Simulation summary

According to r2SCAN shifted to the HSE06 gap, orthorhombic lutetium tungstate has a photon energy at which the direct absorption coefficient reaches 1 μm⁻¹ of 6.31 eV, a calculated blueshift of the absorption onset from the bandgap of 0.08 eV, a photon energy at which the direct absorption coefficient reaches 10 μm⁻¹ of 6.47 eV, a 589 nm absorption coefficient due to k-conserving transitions of 0.00 per μm and an ideal solar conversion efficiency of a 0.5 micron thick PV cell without phonon-assisted absorption of 0.0 %. At the r2SCAN+rVV10 shifted to the HSE06 gap level, C14H14CdO8 (P-1) shows a photon energy at which the direct absorption coefficient reaches 1 μm⁻¹ of 3.92 eV, a calculated blueshift of the absorption onset from the bandgap of 0.03 eV, a photon energy at which the direct absorption coefficient reaches 10 μm⁻¹ of 4.05 eV, a 589 nm absorption coefficient due to k-conserving transitions of 0.00 per μm and an ideal solar conversion efficiency of a 0.5 micron thick PV cell without phonon-assisted absorption of 0.1 %. At the r2SCAN shifted to the HSE06 gap level, Na2TbMoO4(PO4) (No. 73) (remark: 4f levels left out) shows a photon energy at which the direct absorption coefficient reaches 1 μm⁻¹ of 5.79 eV, a calculated blueshift of the absorption onset from the bandgap of 0.03 eV, a photon energy at which the direct absorption coefficient reaches 10 μm⁻¹ of 6.04 eV, a 589 nm absorption coefficient due to k-conserving transitions of 0.00 per μm and an ideal solar conversion efficiency of a 0.5 micron thick PV cell without phonon-assisted absorption of 0.0 %. According to r2SCAN+rVV10 shifted to the HSE06 gap, C5H4N2O7U (P21/c) has a photon energy at which the direct absorption coefficient reaches 1 μm⁻¹ of 4.27 eV, a calculated blueshift of the absorption onset from the bandgap of 0.05 eV, a photon energy at which the direct absorption coefficient reaches 10 μm⁻¹ of 4.32 eV, a 589 nm absorption coefficient due to k-conserving transitions of 0.00 per μm and an ideal solar conversion efficiency of a 0.5 micron thick PV cell without phonon-assisted absorption of 0.0 %. At the r2SCAN shifted to the HSE06 gap level, Ca2GeB2O7 (No. 113) shows a photon energy at which the direct absorption coefficient reaches 1 μm⁻¹ of 6.61 eV, a calculated blueshift of the absorption onset from the bandgap of 0.16 eV, a photon energy at which the direct absorption coefficient reaches 10 μm⁻¹ of 7.19 eV, a 589 nm absorption coefficient due to k-conserving transitions of 0.00 per μm and an ideal solar conversion efficiency of a 0.5 micron thick PV cell without phonon-assisted absorption of 0.0 %. According to r2SCAN+rVV10 shifted to the HSE06 gap, Rb4Ga2S5 (P-1) has a photon energy at which the direct absorption coefficient reaches 1 μm⁻¹ of 4.02 eV, a calculated blueshift of the absorption onset from the bandgap of 0.24 eV, a photon energy at which the direct absorption coefficient reaches 10 μm⁻¹ of 4.47 eV, a 589 nm absorption coefficient due to k-conserving transitions of 0.00 per μm and an ideal solar conversion efficiency of a 0.5 micron thick PV cell without phonon-assisted absorption of 0.1 %. At the r2SCAN shifted to the HSE06 gap + SOC level, PbGa2Sb2O7 (R32) shows a photon energy at which the direct absorption coefficient reaches 1 μm⁻¹ of 4.20 eV, a calculated blueshift of the absorption onset from the bandgap of 0.61 eV, a photon energy at which the direct absorption coefficient reaches 10 μm⁻¹ of 4.36 eV, a 589 nm absorption coefficient due to k-conserving transitions of 0.00 per μm and an ideal solar conversion efficiency of a 0.5 micron thick PV cell without phonon-assisted absorption of 0.0 %. According to r2SCAN shifted to the HSE06 gap, BaLaAuO3 (No. 63) has a photon energy at which the direct absorption coefficient reaches 1 μm⁻¹ of 3.79 eV, a calculated blueshift of the absorption onset from the bandgap of 0.27 eV, a photon energy at which the direct absorption coefficient reaches 10 μm⁻¹ of 4.29 eV, a 589 nm absorption coefficient due to k-conserving transitions of 0.00 per μm and an ideal solar conversion efficiency of a 0.5 micron thick PV cell without phonon-assisted absorption of 0.3 %. At the r2SCAN shifted to the HSE06 gap level, BaBPO5 (P3221) shows a photon energy at which the direct absorption coefficient reaches 1 μm⁻¹ of 8.39 eV, a calculated blueshift of the absorption onset from the bandgap of 0.86 eV, a photon energy at which the direct absorption coefficient reaches 10 μm⁻¹ of 8.78 eV, a 589 nm absorption coefficient due to k-conserving transitions of 0.00 per μm and an ideal solar conversion efficiency of a 0.5 micron thick PV cell without phonon-assisted absorption of 0.0 %. At the r2SCAN+rVV10 shifted to the HSE06 gap level, mercury(I) tellurite (Hg2TeO3) (No. 28) shows a photon energy at which the direct absorption coefficient reaches 1 μm⁻¹ of 3.12 eV, a calculated blueshift of the absorption onset from the bandgap of 0.15 eV, a photon energy at which the direct absorption coefficient reaches 10 μm⁻¹ of 3.61 eV, a 589 nm absorption coefficient due to k-conserving transitions of 0.00 per μm and an ideal solar conversion efficiency of a 0.5 micron thick PV cell without phonon-assisted absorption of 3.1 %. According to r2SCAN shifted to the HSE06 gap, NaLiNpF6 (P-31c) has a photon energy at which the direct absorption coefficient reaches 1 μm⁻¹ of 4.36 eV, a calculated blueshift of the absorption onset from the bandgap of 0.16 eV, a photon energy at which the direct absorption coefficient reaches 10 μm⁻¹ of 7.96 eV, a 589 nm absorption coefficient due to k-conserving transitions of 0.00 per μm and an ideal solar conversion efficiency of a 0.5 micron thick PV cell without phonon-assisted absorption of 0.0 %. At the r2SCAN shifted to the HSE06 gap level, Cs3SiF7 (No. 127) shows a photon energy at which the direct absorption coefficient reaches 1 μm⁻¹ of 8.12 eV, a calculated blueshift of the absorption onset from the bandgap of 0.22 eV, a photon energy at which the direct absorption coefficient reaches 10 μm⁻¹ of 9.42 eV, a 589 nm absorption coefficient due to k-conserving transitions of 0.00 per μm and an ideal solar conversion efficiency of a 0.5 micron thick PV cell without phonon-assisted absorption of 0.0 %. According to r2SCAN+rVV10 shifted to the HSE06 gap, CsK2TlBr4 (No. 10) has a photon energy at which the direct absorption coefficient reaches 1 μm⁻¹ of 4.76 eV, a calculated blueshift of the absorption onset from the bandgap of 0.16 eV, a photon energy at which the direct absorption coefficient reaches 10 μm⁻¹ of 5.17 eV, a 589 nm absorption coefficient due to k-conserving transitions of 0.00 per μm and an ideal solar conversion efficiency of a 0.5 micron thick PV cell without phonon-assisted absorption of 0.0 %. At the r2SCAN shifted to the HSE06 gap + SOC level, Ag3PoF7 (No. 8) shows a photon energy at which the direct absorption coefficient reaches 1 μm⁻¹ of 3.79 eV, a calculated blueshift of the absorption onset from the bandgap of 0.10 eV, a photon energy at which the direct absorption coefficient reaches 10 μm⁻¹ of 4.17 eV, a 589 nm absorption coefficient due to k-conserving transitions of 0.00 per μm and an ideal solar conversion efficiency of a 0.5 micron thick PV cell without phonon-assisted absorption of 0.3 %. At the r2SCAN+U shifted to the HSE06 gap level, rhombohedral cobalt hexafluorozirconate (No. 148) shows a photon energy at which the direct absorption coefficient reaches 1 μm⁻¹ of 6.00 eV, a calculated blueshift of the absorption onset from the bandgap of 0.89 eV, a photon energy at which the direct absorption coefficient reaches 10 μm⁻¹ of 6.22 eV, a 589 nm absorption coefficient due to k-conserving transitions of 0.00 per μm and an ideal solar conversion efficiency of a 0.5 micron thick PV cell without phonon-assisted absorption of 0.0 %. At the r2SCAN+U+rVV10 shifted to the HSE06 gap level, K2Mn3Br8 (No. 12) shows a photon energy at which the direct absorption coefficient reaches 1 μm⁻¹ of 4.84 eV, a calculated blueshift of the absorption onset from the bandgap of 0.30 eV, a photon energy at which the direct absorption coefficient reaches 10 μm⁻¹ of 5.53 eV, a 589 nm absorption coefficient due to k-conserving transitions of 0.00 per μm and an ideal solar conversion efficiency of a 0.5 micron thick PV cell without phonon-assisted absorption of 0.0 %.